In5IrPr [P4/mmm], (100) surface, top layer half a plane of In, then PrIrIn2 by r2SCAN => Δz of surface In (positive away from the slab center) -0.02 Å
H-LaBO3 [P21/m], (10-1) surface, ending in 2 O over B by r2SCAN => Δz of surface O (positive away from the slab center) -0.18 Å
Al8Cr4Lu [I4/mmm], (110) surface, top layer half a plane of Cr, then 2 Al by r2SCAN => Δz of surface Cr (positive away from the slab center) -0.10 Å
half-Heusler PdYSb [F-43m], (110) surface, top layer PdYSb, then PdYSb by r2SCAN => Δz of surface Y (positive away from the slab center) -0.07 Å, Δz of surface Pd (positive away from the slab center) -0.17 Å, Δz of surface Sb (positive away from the slab center) 0.09 Å
CdK6O4 [P63mc], (10-10) surface, top layer K, then 2 K by r2SCAN => Δz of surface K (positive away from the slab center) 0.05 Å
Ni2Mg2La [C2/m], (100) surface, top layer half a plane of La, then Mg by r2SCAN => Δz of surface La (positive away from the slab center) -0.37 Å
GaYO3 [C2/c], (100) surface, top layer Ga, then O and 2 O by r2SCAN => Δz of surface Ga (positive away from the slab center) -0.93 Å
Fe2MgCu3O8 [R-3m], (11-20) surface, top layer half a plane of Cu2O4, then CuMgFe2O4 by r2SCAN => Δz of surface Cu (positive away from the slab center) -0.47 Å
TaFeSr2O6 [P21/c], (010) surface, top layer half a plane of O, then half a plane of O and Sr2FeTaO2 by r²SCAN+U => Δz of surface O (positive away from the slab center) -0.14 Å
MoSr3O6 [P21/c], (10-1) surface, top layer O, then O, O and Sr by r2SCAN => Δz of surface O (positive away from the slab center) -0.32 Å
C2H6N4O4PRb [Fdd2], (010) surface, ending in H (out of NH) over NH (out of NH2), CO, O, H (out of NH2), NH, RbP, N (out of NH) and NH2 by r²SCAN+rVV10 => Δz of surface H (positive away from the slab center) 0.00 Å
GaZn2CoSr [P4/mmm], (100) surface, top layer half a plane of SrZn, then CoZnGa by r2SCAN => Δz of surface Sr (positive away from the slab center) -0.31 Å, Δz of surface Zn (positive away from the slab center) -0.10 Å
SrS2 [I4/mcm], (100) surface, top layer half a plane of Sr, then S by r2SCAN => Δz of surface Sr (positive away from the slab center) -0.36 Å
HfK2F6 [Fm-3m], (110) surface, top layer 2 F, then K2HfF2 by r2SCAN => Δz of surface F (positive away from the slab center) -0.13 Å
LaFe4Al8 [I4/mmm], (110) surface, ending in half a plane of LaFe2 over 2 Al by r2SCAN => Δz of surface La (positive away from the slab center) 0.05 Å, Δz of surface Fe (positive away from the slab center) -0.20 Å
SnHgCu2Te2Se2 [C2], (100) surface, top layer half a plane of Cu, then TeSe by r²SCAN+rVV10 => Δz of surface Cu (positive away from the slab center) -1.25 Å